[r²SCAN] monoclinic Al5Co2Ir2Ni (space group P2/m, No. 10): shortest distance between two atoms = 2.469 Å